Computed values

compound	symmetry	system	theory	electronic DOS in a window of about ±0.4 eV centered on the Fermi energy [states/eV per atom]
Sr<sub>2</sub>Ir<sub>4</sub>AlGe<sub>3</sub>	P-4m2, No. 115	neutral vacant Ir site (site 1 of 3), 30-atom cell	r2SCAN meta-GGA	0.461